Computed values

Sr₂Ta₂O₇ (P2₁/c, No. 14)
functional: G₀W₀@r2SCAN (with r2SCAN's spin-orbit coupling added)
calculated Eg^dir (G0W0+SOC): 5.15 eV
calculated difference between the direct and fundamental band gaps (G0W0+SOC): 0.00 eV

Cd₄OS₃ (I4̄2m, No. 121)
functional: G₀W₀@r2SCAN (with r2SCAN's spin-orbit coupling added)
calculated Eg^dir (G0W0+SOC): 1.68 eV
calculated difference between the direct and fundamental band gaps (G0W0+SOC): 0.00 eV

MgBe₃Te₄ (C2, No. 5)
functional: G₀W₀@r2SCAN (with r2SCAN's spin-orbit coupling added)
calculated Eg^dir (G0W0+SOC): 3.11 eV
calculated difference between the direct and fundamental band gaps (G0W0+SOC): 0.00 eV

K2Sn2O3 (I213)
functional: G₀W₀@r2SCAN (with r2SCAN's spin-orbit coupling added)
calculated Eg^dir (G0W0+SOC): 2.39 eV
calculated difference between the direct and fundamental band gaps (G0W0+SOC): 0.03 eV

WSeS (P3̄m1, No. 164)
functional: G₀W₀@r2SCAN (with r2SCAN's spin-orbit coupling added)
calculated Eg^dir (G0W0+SOC): 1.90 eV
calculated difference between the direct and fundamental band gaps (G0W0+SOC): 0.68 eV

ordered Mg₀.₅Hg₀.₅SiAs₂ (I4̄, No. 82)
functional: G₀W₀@r2SCAN (with r2SCAN's spin-orbit coupling added)
calculated Eg^dir (G0W0+SOC): 1.60 eV
calculated difference between the direct and fundamental band gaps (G0W0+SOC): 0.00 eV